[HSE06] beta-silicon nitride (P6_3/m), defect pair of the H interstitial and P replacing Si (H_i–P_Si): net spin moment (charge +2) = 0 μB, net spin moment (charge 0) = 0 μB, net spin moment (charge -2) = 0 μB
[HSE06] monoclinic ZrO2 (P21/c), Al on Zr's site next to interstitial H (remark: the host may rearrange around Al_Zr–H_i(+2)): net spin moment (charge +2) = 2 μB
[HSE06] HfZrO4 (Pc), La on Zr's site next to interstitial H, an ordered alloy (remark: the host may rearrange around La_Zr–H_i(+2)): net spin moment (charge +2) = 2 μB
[HSE06] 4H-silicon carbide, defect pair of a C self-interstitial and P replacing Si (C_i–P_Si) (remark: another spin is within 0.1 eV): net spin moment (charge +1) = 2 μB